Simulation summary

cubic tantalum aluminum carbide Ta3Al2C (P4_132) was studied in r²SCAN, where its density ρ equals 11.51 g/cm3, its signed distance to the hull of all other phases (positive above) equals -3 meV atom⁻¹, its E_coh equals 6.94 eV/atom and its DOS at E_F equals 0.28 per eV per atom.

A neutral Ga vacancy in RuGa (P4/mmm) (under -1.5% of biaxial strain in the (001) plane, 32-atom cell) was studied in LAK, where its N(E) within ~0.4 eV of E_F equals 0.882 states/eV per atom.